Simulation summary

With PBE+D3, we obtain for monoclinic ZrO2 an isotropic shear modulus of 86.9 GPa, an isotropic Young's modulus of 223 GPa, an isotropic Poisson's ratio of 0.284, an elastic constant C11 of 296 GPa, an elastic constant C12 of 164 GPa and an elastic constant C13 of 77.8 GPa. Measurements on it find a shear modulus of 97 GPa (baddeleyite), a Young's modulus of 241 GPa (monoclinic) and a Poisson's ratio of 0.3 (monoclinic, ceramic).
With OFR2, we obtain for pyrite-type PtAs2 an isotropic shear modulus of 94.3 GPa, an isotropic Young's modulus of 234 GPa, an isotropic Poisson's ratio of 0.243, an elastic constant C11 of 320 GPa, an elastic constant C12 of 67.7 GPa and an elastic constant C13 of 67.7 GPa.
With r2SCAN, we obtain for face-centered tetragonal In an isotropic shear modulus of 5.72 GPa, an isotropic Young's modulus of 16.4 GPa, an isotropic Poisson's ratio of 0.434, an elastic constant C11 of 68.1 GPa, an elastic constant C12 of 26.4 GPa and an elastic constant C13 of 36.2 GPa. When it is measured, the shear modulus is 3.73 GPa (face-centred tetragonal), the Young's modulus is 10.5 GPa (298 K), the Poisson's ratio is 0.4498 (tetragonal), the C11 is 45.4 GPa (body-centered tetragonal, single crystal, 298 K, adiabatic), the C12 is 39.5 GPa (single crystal, 293 K) and the C13 is 41.5 GPa (body-centered tetragonal, single crystal, 298 K, adiabatic).
Calculations on orthorhombic GdFeO3 with PBE+D3 yield an isotropic shear modulus of 71.3 GPa, an isotropic Young's modulus of 188 GPa, an isotropic Poisson's ratio of 0.318, an elastic constant C11 of 262 GPa, an elastic constant C12 of 141 GPa and an elastic constant C13 of 131 GPa.